compound  symmetry  method  net magnetic moment [μB per formula unit]
LiGaSi2As4  I-42m, No. 121  DFT-HSE06  0.00